Computed values

r2SCAN+rVV10 gives monoclinic Br₂Cl₆Pt [C2/c] a shortest Pt–Cl distance of 2.28 Å and a shortest Br–Cl distance of 2.35 Å.

r2SCAN+rVV10 predicts that a-GeSiSe (atomic ratio Ge:Si:Se = 43:17:40) (remark: a learned potential made the glass) has a density of 4.37 g/cm^3.